Calculations on Ta2PtTe6 (C2/m, No. 12) with r2SCAN+rVV10 yield an avg. Im ε_inter for λ from 800 to 2500 nm of 10.

Calculations on a (110) slab of BeZnSi2As4 (I-4, No. 82) with DFT-r2SCAN yield a surface energy σ of 0.87 J m-2.

With DFT-r2SCAN, we obtain for Ti3Rh2Zn3 (P-62m, No. 189) an interband imaginary permittivity ε″ at 0.5 eV of 90, an interband imaginary permittivity ε″ at 0.75 eV of 69, an interband imaginary permittivity ε″ at 1 eV of 46, an interband imaginary permittivity ε″ at 1.25 eV of 34, an interband imaginary permittivity ε″ at 1.5 eV of 26 and an interband imaginary permittivity ε″ at 2 eV of 27.

Calculations on interstitial H in BaAl2Te4 (P4/nbm) with DD-RSH-CAM yield an E(+/−) - E_VBM of 1.74 eV and an E_CBM - E(+/−) of 0.86 eV.

Calculations on LaY2Sn (P4/mmm, No. 123) with DFT-r2SCAN yield a La 5d projected DOS at the Fermi level (states/eV per La atom) of 1.26, a La 4f projected DOS at the Fermi level (states/eV per La atom) of 0.11, an Y 4d projected DOS at the Fermi level (states/eV per Y atom) of 0.90, a Sn 5s projected DOS at the Fermi level (states/eV per Sn atom) of 0.010 and a Sn 5p projected DOS at the Fermi level (states/eV per Sn atom) of 0.22.

With DFT-HSE06, we obtain for PtBiSb (P213) a bandgap calculated with spin–orbit coupling (SOC) of 0.00 eV.

Calculations on amorphous silicon aluminum oxynitride (Si0.89Al0.11O0.514N0.954) with r2SCAN+rVV10 (remark: a learned potential made the glass) yield a Cahill-Pohl minimum thermal conductivity at 300 K of 1.5 W/mK, a high-T Cahill-Watson-Pohl minimum thermal conductivity of 2.2 W/mK, a longitudinal sound speed cL of 9.05 km s⁻¹ and a transverse sound speed cT of 5.25 km s⁻¹.

Calculations on R-3m NaHoS2(0001) on P42/mnm MgF2(110) with r2SCAN+rVV10 yield an interface separation energy of 0.42 J m-2, a shortest nearest-neighbor distance across the interface of 2.15 Å and a dipole-induced potential shift at the interface of -0.27 eV.

Calculations on NiMn2Se4 (C2/m, No. 12) with DFT-r2SCAN yield a modulus of rigidity of 30.5 GPa, an elastic modulus of 79.3 GPa, a lateral contraction ratio ν of 0.30, a calculated density of 6.04 g/cc, a modulus of hydrostatic compression of 65.8 GPa and an elastic anisotropy (universal index) of 0.07.

Calculations on silicon carbide (P4_2/mnm, No. 136) (-1% [100] uniaxial strain) with DFT-PBEsol yield a strain energy of 1.034 meV per atom and an axial stress under uniaxial loading (tensile positive) of -2.997 GPa.

Calculations on SnMoF6 (P-1, No. 2) with r2SCAN+U yield an enthalpy of formation of -2.57 eV per atom.

Calculations on AuO (P4_2/mmc, No. 131) with DFT-HSE06 yield a mean density of states in a window of roughly ±0.2 eV centred on EF of 0.230 states/eV per atom and a mean Fermi velocity ⟨vF⟩ of 6.396 10⁵ m/s.

Calculations on tetragonal Sr2Nb5O9(001)/tetragonal BaHfN2(001) with r2SCAN+rVV10 (remark: this method failed a lab check: work of separation) yield an interface separation energy of 2.90 J m-2.

Calculations on AuScTe2 (P-42_1m, No. 113) with r2SCAN+rVV10 yield a stiffness coefficient c11 of 80.8 GPa, a stiffness coefficient c12 of 44.3 GPa, a stiffness coefficient c13 of 48.0 GPa, a stiffness coefficient c33 of 79.4 GPa, a stiffness coefficient c44 of 30.5 GPa and a stiffness coefficient c66 of 47.2 GPa.

Calculations on a Mg atom occupying a Ga lattice site in Ga5As3S3 (Pmm2, No. 25) (2g (0, 0.35, 0.03)) with r2SCAN with HSE06 band edges (remark: further charges may be stable) yield an emission FWHM at 300 K for electron capture in charge state 0 of 0.43 eV.

With DFT-r2SCAN, we obtain for TlSm2F7 (Cmmm, No. 65) an electron effective mass along a of 0.84 mₑ, a me*[001] of 0.97 mₑ and an electron effective mass along the b axis of 2.8 mₑ.

With DFT-r2SCAN, we obtain for Hf2ZrNi4Sb4 (I-42m, No. 121) (absolute temperature 300 K) a third- to second-order force ratio F3/F2 in percent at classical thermal displacements of 13, a % of heat-carrying phonon scattering from 4ph processes of 2 and a tunnelling contribution as a percentage of thermal conductivity of 2.

Calculations on NiAs2O4 (P4_2/mbc, No. 135) (absolute temperature 600 K) with r2SCAN+U yield a phonon thermal conductivity in the a direction inside one 100 nm grain of 2.1 W/mK, a lattice thermal conductivity κL of an individual 100 nm crystallite along the b axis of 2.1 W/mK and a c-axis lattice thermal conductivity of a single 100 nm grain of 3.5 W/mK.

With DFT-PBEsol, we obtain for MgSb2 (Pna21) (remark: without LO-TO splitting) an ω_max(Γ) of 267 cm^-1.

Calculations on Ca5Ag2Sn (I4/mcm, No. 140) with DFT-r2SCAN yield a Re(ε) at 633 nm of -7.6 and an Im(ε) at 633 nm of 14.

Calculations on ScAgGaSn (Pmmm, No. 47) with DFT-r2SCAN yield a zz component of the Ga electric-field-gradient tensor in its principal axis system of 6.71 ×10²¹ V/m², an asymmetry parameter of the electric field gradient at Ga of 0.56, an abs(CQ) for Ga of 27.8 MHz, a highest ν_NQR(Ga) of 14.6 MHz, a zz component of the Sn electric-field-gradient tensor in its principal axis system of 18.3 ×10²¹ V/m² and an asymmetry parameter of the electric field gradient at Sn of 0.42.

With r2SCAN with HSE06 band edges, we obtain for S on the Te site in Cu2In2TeS3 (C2, No. 5) (under the most favorable growth conditions for the defect) a formation energy (charge 0, Fermi level at VBM) of -0.08 eV.

Calculations on Tl6SI2Cl2 (C2/m, No. 12) with r2SCAN+rVV10 yield a zz component of the S electric-field-gradient tensor in its principal axis system of 4.62 ×10²¹ V/m², an asymmetry parameter of the electric field gradient at S of 0.13, an abs(CQ) for S of 7.76 MHz, a highest ν_NQR(S) of 3.89 MHz, a zz component of the I electric-field-gradient tensor in its principal axis system of -7.91 ×10²¹ V/m² and an asymmetry parameter of the electric field gradient at I of 0.87.

Calculations on S vacancy in AuInS (P21/c) with r2SCAN with HSE06 band edges (remark: further charges may be stable) yield a ZPL energy for hole capture by the +1 charge state of 0.92 eV, a dFC (hole capture, initial charge state +1) of 0.57 eV, a mean phonon energy Eph for capture of a hole by the +1 charge state of 9 meV, a lower-bound estimate of the Huang–Rhys parameter S for hole trapping in charge state +1 of 62.8 and a classical hole capture barrier (q = +1) of 0.05 eV.